First-principles data

According to r2SCAN meta-GGA, rhombohedral Pt$_7$Pd$_2$Sr$_3$ (R-3m) has a real permittivity ε′ at 633 nm of -9.3 and an imaginary dielectric function ε$_2$(633 nm) of 23.

According to r2SCAN+rVV10, rhombohedral ScZnTe (R-3m) has a real permittivity ε′ at 633 nm of 10 and an imaginary dielectric function ε$_2$(633 nm) of 7.8.

According to r2SCAN meta-GGA, Zr3RuO (Cmcm) has a real permittivity ε′ at 633 nm of 3.3 and an imaginary dielectric function ε$_2$(633 nm) of 21.

According to r2SCAN meta-GGA, orthorhombic In$_6$Ir$_5$ (Immm) has a real permittivity ε′ at 633 nm of -4.3 and an imaginary dielectric function ε$_2$(633 nm) of 15.

At the r2SCAN meta-GGA level, TmNi₂B₂C (I4/mmm, tetragonal) shows a real permittivity ε′ at 633 nm of 1.3 and an imaginary dielectric function ε$_2$(633 nm) of 18.

At the r2SCAN meta-GGA level, orthorhombic Zn$_2$AuMgSr (Imm2) shows a real permittivity ε′ at 633 nm of -18 and an imaginary dielectric function ε$_2$(633 nm) of 9.4.

At the r2SCAN meta-GGA level, orthorhombic Al$_9$Ag$_2$La$_3$ (Immm) shows a real permittivity ε′ at 633 nm of -2.1 and an imaginary dielectric function ε$_2$(633 nm) of 29.

According to r2SCAN meta-GGA, MgHfNiPt (F-43m) has a real permittivity ε′ at 633 nm of -1.9 and an imaginary dielectric function ε$_2$(633 nm) of 8.7.